* orthorhombic Sn2SiGeO8 (Imm2, orthorhombic): MACE-MPA-0 (machine-learned potential) unit-cell volume 257.5 Å³, number of formula units Z 2
* rhombohedral NaTaO3 (R3c, rhombohedral): LAK unit cell volume (hexagonal axes, Z = 6) 359.8 Å³, volume per atom 11.99 Å³
* monoclinic MgZnGeSi2O8 (Cm, monoclinic): r2SCAN volume of the unit cell (Z = 2) 276.1 Å³
* tetragonal YScTe (P4/nmm, tetragonal): r2SCAN unit cell volume 150.8 Å³, number of atoms in the cell 6, volume per atom 25.13 Å³
* monoclinic Cd4SeTe3 (Pm, monoclinic): PET-OMAD-S (machine-learned potential) unit-cell volume 261.2 Å³, number of formula units Z 1
* monoclinic Sc2MoAl2Ga (C2/m, monoclinic): r2SCAN volume of the unit cell 213.7 Å³, number of formula units Z 2
* BaCuZn2 (R-3m): PET-OMAD-S (machine-learned potential) volume of the unit cell (hexagonal axes) 271.3 Å³, number of atoms in the cell 12
* triclinic PbGeS2 (P-1, triclinic): r2SCAN+rVV10 unit cell volume (8 atoms) 190.3 Å³, volume per atom 23.79 Å³